First-principles data

Compound & Space group & Theory & Result \\
\hline
Ca$_2$MnIr$_2$ & Immm, No. 71 & r2SCAN meta-GGA & volume of the conventional unit cell (10 atoms) 207.1 Å³ \\
TiCrAs & P$\bar{6}$2m, No. 189 & r2SCAN meta-GGA & volume of the conventional unit cell (Z = 3) 125.0 Å³; volume per atom 13.89 Å³ \\
TiAl & P-6m2 & PET-OMat-S (machine-learned potential) & volume of the conventional unit cell 33.22 Å³; number of formula units Z 1 \\
Cs4SnGe8 & Cm & r2SCAN meta-GGA & volume of the conventional unit cell (Z = 2) 994.5 Å³ \\
CaLaGaGe & Amm2, No. 38 & r2SCAN meta-GGA & volume of the conventional unit cell 211.9 Å³; number of atoms in the cell 8 \\
BaPt$_2$Au$_3$ & Cmmm, No. 65 & DFT (PBEsol) & volume of the conventional unit cell (Z = 2) 243.8 Å³ \\
Gd$_2$AsO$_2$ & I4/mmm, No. 139 & SevenNet-l3i5 (machine-learned potential) & volume of the conventional unit cell 190.0 Å³; number of formula units Z 2; volume per atom 19.00 Å³ \\
PdSeS & Pca2$_1$, No. 29 & r²SCAN+rVV10 & volume of the conventional unit cell 494.4 Å³; number of formula units Z 8; volume per atom 20.60 Å³ \\